First-principles data

Formula	Space group	Theory	Result
orthorhombic B₄N₃P	#25	PBE+D3(BJ)	unit cell volume 83.19 Å³; number of formula units Z 1
PdGeS	P213	DFT (r2SCAN)	volume of the conventional unit cell (Z = 4) 207.2 Å³
NaZnAl3As4	P63mc	DFT (r2SCAN)	conventional cell volume 389.7 Å³; number of formula units Z 2
monoclinic ordered In₀.₂₅Al₀.₇₅N	#6	DFT (PBE)	conventional cell volume 94.91 Å³; number of atoms in the cell 8; volume per atom 11.86 Å³